We ran GGA-PBEsol on tetragonal CuNb2Sb3 (No. 115) and found that its density of states within about 0.4 eV of the Fermi level is 0.577 states/eV per atom.

We ran r²SCAN on trigonal Ba3TiSn2O9 (No. 164) and found that its strongest infrared line is 231 cm-1, its strongest infrared line's intensity is 7382 km/mol, its total infrared intensity is 17019 km/mol and its highest polar longitudinal frequency is 752 cm-1.